Computed values

Formula  Space group  System  Functional  Remark  Electronic heat capacity coefficient γ [mJ/(mol K²)]
intermetallic Co5Cu2  #12  -  PBEsol+DMFT  -  104.23
Zr3NbCN2  #44  -  PBEsol+DMFT  -  7.686
intermetallic Ni5Co2Sn  #139  at 2.5 GPa  PBEsol+DMFT  -  129.60
intermetallic VPd6Au2  #12  +4.5% shear strain between [001] and [010]  PBEsol+DMFT  -  43.443
intermetallic IrNi3  #12  -  PBEsol+DMFT  -  31.312
Zr2MnRh  P4/mmm  -  PBEsol+DMFT  -  2.768
tantalum vanadium sulfide TaVS4  #12  -  PBEsol+DMFT  -  27.984
VCo  Pm-3m  -  PBEsol+DMFT  -  25.72
hafnium platinum vanadium sulfide HfPtVS6  #149  on the lattice of HfZrVS6  PBEsol+DMFT  -  59.409
barium nickel copper silicide Ba2NiCu3Si2  #156  -  PBEsol+DMFT  -  8.808
intermetallic Ru2CoCuAl2  #123  (110) facet, 6.1 Å film  PBEsol+DMFT  -  29.718
NiAs-type TiTe  P63/mmc  at 4.5 GPa  PBEsol+DMFT  -  4.968
hafnium niobium titanium nitride Hf2NbTiN4  #25  -  PBEsol+DMFT  -  6.976
lanthanum copper selenide La2Cu2Se5  #84  -  PBEsol+DMFT  -  9.234
calcium cobalt copper silicide CaCoCuSi2  #119  -  PBEsol+DMFT  -  10.965
chromium nickel boride Cr2NiB2  #71  -  PBEsol+DMFT  -  7.940
barium ruthenium iridium germanide BaRuIrGe2  #119  -  PBEsol+DMFT  -  4.720
VP (vanadium phosphide)  #63  -  PBEsol+DMFT  -  4.718
PdAuSnBi  P3m1  (11-20) surface, 4.3 Å film  PBEsol+DMFT  -  4.836
copper silver iridium bromide CuAgIrBr6  #146  +1.2% biaxial strain in the (0001) plane  PBEsol+DMFT  -  29.115
BaYPdNiO5  P4mm  on the lattice of BaYCuNiO5  PBEsol+DMFT  -  15.534
RuGaO3  R-3  on the lattice of RuAlO3  PBEsol+DMFT  -  19.235
W2Mo5  I4/mmm  -  PBEsol+DMFT  -  10.269
NbAuAl  I4mm  (110) surface, 8.4 Å film  PBEsol+DMFT  -  5.952
intermetallic TaIrCo4  #216  -  PBEsol+DMFT  -  81.78
intermetallic Hf2NiAg  #225  -  PBEsol+DMFT  -  11.216
intermetallic Ti4ZnPt  #65  -  PBEsol+DMFT  -  12.720
V2W  P-3m1  (10-10) surface, 3.7 Å film  PBEsol+DMFT  -  13.440
intermetallic RuPt  #51  on the lattice of FePt  PBEsol+DMFT  -  7.882
chromium iron gold nitride CrFe2AuN  #123  -  PBEsol+DMFT  -  96.55
ordered Hf0.5Zr0.5Co2  #164  -  PBEsol+DMFT  -  21.936
intermetallic GdFe2  #227  -  PBEsol+DMFT  not the ground state  45.12